compound, space group, system, theory, result
Cs4KPu3O12 (cesium potassium plutonium oxide), I4/m, -, r²SCAN+U, net μ_spin (SOC) 4.67 μB per formula unit
Rb2CaCl2I2, I4/mmm, at 3 GPa, r2SCAN, volume change -12.07 %
SrGeOSe2, P212121, holes, HSE06 + SOC, thermoelectric power at 600 K and a carrier density of 1e+18 cm⁻³ 629 μV K⁻¹; thermoelectric power at 600 K and a carrier density of 1e+19 cm⁻³ 432 μV K⁻¹; thermoelectric power at 600 K and a carrier density of 1e+20 cm⁻³ 244 μV K⁻¹; thermoelectric power at 600 K and a carrier density of 1e+21 cm⁻³ 106 μV K⁻¹
BaGeAs2O8, C2/m, +0.8% isotropic strain within the (001) plane, r2SCAN, unit-cell parameter a 8.171 Å; cell length b 5.381 Å; lattice parameter c 7.776 Å; crystal density 4.755 g/cm3; mean NN distance 1.796 Å; distance from arsenic to the closest atom in its first coordination shell 1.669 Å
CaAl2O4, P21/m, "C substituting for O (site 3 of 4), 6.25% C", HSE06, unit-cell parameter a 5.651 Å; cell length b 3.766 Å; lattice parameter c 7.088 Å; avg. dopant–NN distance (2 neighbors) 2.012 Å; volume change per atom 2.336 %
La8O8Te3Se, P4/mmm, -, r2SCAN, mean atoms-in-molecules (AIM) basin volume for La 20.3 Å3; mean atoms-in-molecules (AIM) basin volume for O 13.7 Å3; mean atoms-in-molecules (AIM) basin volume for Te 43.4 Å3; mean atoms-in-molecules (AIM) basin volume for Se 37.9 Å3
KLiHfO3 (potassium lithium hafnium oxide), Cmcm, -, r2SCAN, electron effective mass m* 0.87 mₑ
PtSnTe4 (platinum tin telluride), P2/m, -, r²SCAN+rVV10, density of states at the Fermi energy including spin-orbit interaction 0.25 per eV per atom